Calculated properties

Task: estimate the PBEsol result for cubic KNbO$_{3}$.
Answer: cell volume (5 atoms) 63.34 Å³ and volume per atom 12.67 Å³

Q: What does PBEsol give for tetragonal TlAuS$_{2}$ (P4/mbm, tetragonal)?
A: The cell volume (Z = 2) is 191.0 Å³.

Task: estimate the rev-vdW-DF2 result for hexagonal CaB$_{2}$C$_{6}$ (P6/mmm, hexagonal).
Answer: cell volume 102.7 Å³ and number of atoms in the cell 9

Task: estimate the r²SCAN result for cubic MgCu$_{3}$H (Pm-3m, cubic).
Answer: cell volume 54.45 Å³ and number of formula units Z 1

Task: estimate the r²SCAN result for tetragonal AgSbF$_{4}$ (P4/mmm, tetragonal).
Answer: cell volume (6 atoms) 87.69 Å³

Q: What does PET-OMat-S (machine-learned potential) give for rhombohedral Al$_{3}$GaP$_{2}$As$_{2}$ (R3m, rhombohedral)?
A: The cell volume (hexagonal axes, 24 atoms) is 532.7 Å³.

Q: What does LDA give for tetragonal YAg$_{2}$Ga$_{2}$ (I4/mmm, tetragonal)?
A: The cell volume is 187.8 Å³ and the number of formula units Z is 2.

Q: What does PET-OMat-S+D3(BJ) (machine-learned potential) give for monoclinic InAl$_{2}$N$_{3}$ (Cm, monoclinic)?
A: The cell volume (24 atoms) is 287.7 Å³.

Task: estimate the MACE-MPA-0 (machine-learned potential) result for orthorhombic tridymite (SiO$_{2}$) (C222$_{1}$, orthorhombic).
Answer: cell volume (24 atoms) 379.2 Å³

Q: What does r²SCAN give for Ca2Sn2SeS3 (I4/mmm)?
A: The cell volume is 395.2 Å³ and the number of formula units Z is 2.

Q: What does SevenNet-0 (machine-learned potential) give for cubic Co$_{8}$Mn$_{3}$AlGa$_{4}$ (Pm-3m, cubic)?
A: The cell volume is 188.6 Å³ and the number of atoms in the cell is 16.

Task: estimate the r²SCAN result for LaScC (Pmmn).
Answer: cell volume 140.0 Å³, number of formula units Z 2 and volume per atom 23.34 Å³

Q: What does r2SCAN+D4 give for beta-Ti$_{3}$Au (Pm-3n, cubic)?
A: The cell volume (8 atoms) is 130.9 Å³.

Q: What does r2SCAN+U+rVV10 give for monoclinic KMgMnCl$_{6}$ (C2/c, monoclinic)?
A: The cell volume (Z = 4) is 945.7 Å³.

Task: estimate the r²SCAN result for Sr2SnWO6 (P1).
Answer: cell volume 313.0 Å³, number of atoms in the cell 20 and volume per atom 15.65 Å³

Q: What does r2SCAN+rVV10 give for hexagonal K$_{3}$Th$_{2}$Cl$_{9}$ (P6$_{3}$/mmc, hexagonal)?
A: The cell volume is 888.4 Å³, the number of atoms in the cell is 28 and the volume per atom is 31.73 Å³.